First-principles data

1. triclinic AlCl4Sb2Se2 (space group P-1): r2SCAN+rVV10 E_hull 0.0 meV atom⁻¹, cohesive energy of the solid 3.32 eV atom⁻¹, density ρ 3.63 g cm⁻³, formation energy per atom including spin-orbit coupling -1.095 eV atom⁻¹
2. monoclinic GeNa2Rh2Se6 (space group C2/m): r²SCAN E_hull 7 meV atom⁻¹, cohesive energy of the solid 3.66 eV atom⁻¹, density ρ 5.37 g cm⁻³
3. C12H14N2O3 (space group P-1): r2SCAN+rVV10 E_hull 289 meV atom⁻¹, cohesive energy of the solid 4.76 eV atom⁻¹, density ρ 1.49 g cm⁻³
4. orthorhombic O2Sc2Se (space group Fddd): r²SCAN E_hull 45 meV atom⁻¹, cohesive energy of the solid 6.44 eV atom⁻¹, density ρ 4.60 g cm⁻³
5. orthorhombic N3Na2Re (space group Cmc21): r²SCAN E_hull 26 meV atom⁻¹, cohesive energy of the solid 4.42 eV atom⁻¹, density ρ 4.76 g cm⁻³, formation energy per atom including spin-orbit coupling -0.395 eV atom⁻¹
6. Cu3B7O13Br (space group F-43c): r2SCAN+U E_hull 0.0 meV atom⁻¹, density ρ 4.31 g cm⁻³
7. monoclinic CeCsGeSe4 (space group P21): r2SCAN+rVV10 E_hull 0.0 meV atom⁻¹, cohesive energy of the solid 4.23 eV atom⁻¹, density ρ 4.96 g cm⁻³
8. rhombohedral AmCs2O12Te3 (space group R-3m): r²SCAN E_hull 0.0 meV atom⁻¹, cohesive energy of the solid 4.13 eV atom⁻¹, density ρ 6.14 g cm⁻³, formation energy per atom including spin-orbit coupling -1.657 eV atom⁻¹
9. rhombohedral AuK5Sb2 (space group R-3m): r2SCAN+rVV10 E_hull 0.0 meV atom⁻¹, cohesive energy of the solid 2.34 eV atom⁻¹, density ρ 3.69 g cm⁻³, formation energy per atom including spin-orbit coupling -0.583 eV atom⁻¹
10. triclinic Mg3(PO4)2·22H2O (space group P-1): r2SCAN+rVV10 E_hull 2 meV atom⁻¹, cohesive energy of the solid 3.92 eV atom⁻¹, density ρ 1.72 g cm⁻³ [measured: density = 1.64 g/cm³ (polymorph II, single crystal, measured density)]
11. monoclinic AgO8ScW2 (space group C2/c): r²SCAN E_hull 0.0 meV atom⁻¹, cohesive energy of the solid 6.21 eV atom⁻¹, density ρ 7.29 g cm⁻³, formation energy per atom including spin-orbit coupling -2.401 eV atom⁻¹
12. triclinic C15H24N2O4 (space group P1): r2SCAN+rVV10 E_hull 94 meV atom⁻¹, cohesive energy of the solid 4.61 eV atom⁻¹, density ρ 1.37 g cm⁻³
13. triclinic C26H24Br2CuN4O8 (space group P-1): r2SCAN+rVV10 E_hull 226 meV atom⁻¹, cohesive energy of the solid 4.99 eV atom⁻¹, density ρ 1.85 g cm⁻³
14. LuO(IO3) (space group Pca21): r2SCAN+rVV10 E_hull 0.0 meV atom⁻¹, cohesive energy of the solid 4.82 eV atom⁻¹, density ρ 7.57 g cm⁻³, formation energy per atom including spin-orbit coupling -1.899 eV atom⁻¹
15. davanite (K2O15Si6Ti): r²SCAN E_hull 0.0 meV atom⁻¹, cohesive energy of the solid 6.20 eV atom⁻¹, density ρ 2.78 g cm⁻³ [measured: density = 2.76 g/cm³ (davanite)]
16. cubic AgF6GdRb2 (space group Fm-3m): r²SCAN E_hull 73 meV atom⁻¹, cohesive energy of the solid 4.49 eV atom⁻¹, density ρ 4.71 g cm⁻³
17. orthorhombic GaLiO4Si (space group Pna21): r²SCAN E_hull 25 meV atom⁻¹, cohesive energy of the solid 5.49 eV atom⁻¹, density ρ 3.37 g cm⁻³
18. trigonal BiMgO6Pu (space group P-31c): r²SCAN E_hull 39 meV atom⁻¹, cohesive energy of the solid 4.89 eV atom⁻¹, density ρ 7.72 g cm⁻³, formation energy per atom including spin-orbit coupling -2.203 eV atom⁻¹
19. orthorhombic CdO3Pb (space group Pnma): r²SCAN E_hull 26 meV atom⁻¹, cohesive energy of the solid 3.58 eV atom⁻¹, density ρ 9.13 g cm⁻³, formation energy per atom including spin-orbit coupling -1.045 eV atom⁻¹
20. C18H18Bi2Br6S4 (space group P-1): r2SCAN+rVV10 E_hull 139 meV atom⁻¹, cohesive energy of the solid 4.43 eV atom⁻¹, density ρ 3.00 g cm⁻³, formation energy per atom including spin-orbit coupling -0.103 eV atom⁻¹
21. monoclinic Ba2N3Nb (space group C2/c): r²SCAN E_hull 0.0 meV atom⁻¹, cohesive energy of the solid 5.40 eV atom⁻¹, density ρ 5.62 g cm⁻³
22. CaMnO2Br (space group C2/m): r2SCAN+U E_hull 21 meV atom⁻¹, density ρ 3.97 g cm⁻³
23. rhombohedral Ge2HgI4 (space group R-3m): r2SCAN+rVV10 E_hull 65 meV atom⁻¹, cohesive energy of the solid 2.31 eV atom⁻¹, density ρ 5.66 g cm⁻³, formation energy per atom including spin-orbit coupling -0.193 eV atom⁻¹
24. monoclinic Ca3Na6O12U2 (space group C2): r²SCAN E_hull 37 meV atom⁻¹, cohesive energy of the solid 5.29 eV atom⁻¹, density ρ 4.72 g cm⁻³, formation energy per atom including spin-orbit coupling -2.799 eV atom⁻¹
25. NaUBr4 (space group C2/m): r2SCAN+rVV10 E_hull 75 meV atom⁻¹, cohesive energy of the solid 3.88 eV atom⁻¹, density ρ 4.82 g cm⁻³, formation energy per atom including spin-orbit coupling -1.677 eV atom⁻¹
26. triclinic O12Sb4V (space group P1): r2SCAN+U E_hull 69 meV atom⁻¹, density ρ 5.94 g cm⁻³, formation energy per atom including spin-orbit coupling -1.630 eV atom⁻¹
27. ZnGa2VO6 (space group C2/c): r2SCAN+U E_hull 88 meV atom⁻¹, density ρ 5.12 g cm⁻³
28. monoclinic C4H2N2NiO5S (space group P21): r2SCAN+rVV10 E_hull 178 meV atom⁻¹, cohesive energy of the solid 5.19 eV atom⁻¹, density ρ 2.58 g cm⁻³
29. rhombohedral Bi3K3MnSe8 (space group R-3m): r2SCAN+rVV10 E_hull 72 meV atom⁻¹, cohesive energy of the solid 3.17 eV atom⁻¹, density ρ 5.20 g cm⁻³, formation energy per atom including spin-orbit coupling -0.748 eV atom⁻¹
30. orthorhombic As4Ba2Li4Sr (space group Immm): r²SCAN E_hull 2 meV atom⁻¹, cohesive energy of the solid 3.27 eV atom⁻¹, density ρ 4.49 g cm⁻³
31. K2NaCo2F7 (space group C2): r2SCAN+U E_hull 52 meV atom⁻¹, density ρ 3.40 g cm⁻³
32. cubic barium zirconate (space group Pm-3m): r²SCAN E_hull 0.0 meV atom⁻¹, cohesive energy of the solid 6.85 eV atom⁻¹, density ρ 6.18 g cm⁻³ [measured: density = 6.26 g/cm³ (pycnometry)]